## In4Al2PBi5 (#156)
PET-OMAD-S (machine-learned potential) results
single-crystal elastic constant C44: 14.59 GPa
νH: 0.335
speed of sound (longitudinal, polycrystalline): 2.988 km/s
transverse acoustic velocity vT in polycrystalline form: 1.490 km/s
Debye temperature (elastic): 154.2 K

## MgScRh (#107)
PET-OMat-S (machine-learned potential) results
single-crystal elastic constant C44: 51.23 GPa
νH: 0.274
speed of sound (longitudinal, polycrystalline): 4.944 km/s
transverse acoustic velocity vT in polycrystalline form: 2.759 km/s
Debye temperature (elastic): 344.9 K

## Ag4Al5 (#139)
EAM (force field) results
single-crystal elastic constant C44: 38.65 GPa
νH: 0.369
speed of sound (longitudinal, polycrystalline): 4.789 km/s
transverse acoustic velocity vT in polycrystalline form: 2.182 km/s
Debye temperature (elastic): 286.6 K

## RbMgCrBr6 (#149)
PBEsol results
single-crystal elastic constant C44: 5.90 GPa
maximum site-projected spin moment: 2.862 Bohr magnetons
νH: 0.303
speed of sound (longitudinal, polycrystalline): 2.660 km/s
transverse acoustic velocity vT in polycrystalline form: 1.414 km/s
Debye temperature (elastic): 147.1 K

## Bi2RuAlO6 (R-3)
MACE-MPA-0 (machine-learned potential) results
single-crystal elastic constant C44: 48.12 GPa
νH: 0.318
speed of sound (longitudinal, polycrystalline): 4.461 km/s
transverse acoustic velocity vT in polycrystalline form: 2.304 km/s
Debye temperature (elastic): 334.9 K

## RhCo2Ru2Al5 (#123)
r2SCAN results
single-crystal elastic constant C44: 135.3 GPa
νH: 0.248
speed of sound (longitudinal, polycrystalline): 7.137 km/s
transverse acoustic velocity vT in polycrystalline form: 4.133 km/s
Debye temperature (elastic): 588.3 K

## Zr3FeZn2 (#123)
PET-OMat-S (machine-learned potential) results
single-crystal elastic constant C44: 20.43 GPa
νH: 0.392
speed of sound (longitudinal, polycrystalline): 4.519 km/s
transverse acoustic velocity vT in polycrystalline form: 1.904 km/s
Debye temperature (elastic): 245.5 K

## ScIrFeB2 (#119)
MACE-MPA-0 (machine-learned potential) results
single-crystal elastic constant C44: 95.01 GPa
νH: 0.303
speed of sound (longitudinal, polycrystalline): 5.534 km/s
transverse acoustic velocity vT in polycrystalline form: 2.944 km/s
Debye temperature (elastic): 435.6 K